Formula  Method  Remark  Result
amorphous (HfO2)0.79(ZrO2)0.15(BaO)0.06  r2SCAN with HSE06's shift  a learned potential made the glass  computed Tauc band gap 5.393 eV; refractive index at a wavelength of 633 nm 2.083
amorphous Ge24P14Te33Se29 (at.%)  r2SCAN with HSE06's shift  a learned potential made the glass; this method failed a lab check: Tauc gap, between like materials  computed Tauc band gap 0.990 eV
amorphous As23Sb39Se38 (at.%)  r2SCAN with HSE06's shift  a learned potential made the glass; this method failed a lab check: Tauc gap, between like materials  computed Tauc band gap 0.813 eV
amorphous (Ta2O5)0.379(TiO2)0.621  r2SCAN with HSE06's shift  a learned potential made the glass  computed Tauc band gap 4.23 eV; refractive index at a wavelength of 633 nm 2.253
amorphous (HfO2)0.614(Ga2O3)0.163(ZrO2)0.181(Ta2O5)0.042  r2SCAN with HSE06's shift  a learned potential made the glass  computed Tauc band gap 5.06 eV; refractive index at a wavelength of 633 nm 2.044
amorphous (Ta2O5)0.242(HfO2)0.385(TiO2)0.261(ZrO2)0.112  r2SCAN with HSE06's shift  a learned potential made the glass  computed Tauc band gap 4.517 eV; refractive index at a wavelength of 633 nm 2.149
amorphous Al51La33Ta16 oxide  r2SCAN with HSE06's shift  a learned potential made the glass  computed Tauc band gap 5.407 eV; refractive index at a wavelength of 633 nm 1.892
amorphous Ga18Ge29Te53 (at.%)  r2SCAN with HSE06's shift  a learned potential made the glass; this method failed a lab check: Tauc gap, between like materials  computed Tauc band gap 0.750 eV
amorphous Al50Zr50 oxide  r2SCAN with HSE06's shift  a learned potential made the glass  computed Tauc band gap 5.37 eV; refractive index at a wavelength of 633 nm 1.969
amorphous Zr75Al18Ta7 oxide  r2SCAN with HSE06's shift  a learned potential made the glass  computed Tauc band gap 5.054 eV; refractive index at a wavelength of 633 nm 2.141
amorphous (Ta2O5)0.471(SiO2)0.441(TeO2)0.088  r2SCAN with HSE06's shift  a learned potential made the glass  computed Tauc band gap 4.672 eV; refractive index at a wavelength of 633 nm 1.919
amorphous (ZrO2)0.5(TiO2)0.333(Bi2O3)0.111(HfO2)0.056  r2SCAN with HSE06's shift  a learned potential made the glass  computed Tauc band gap 3.89 eV; refractive index at a wavelength of 633 nm 2.311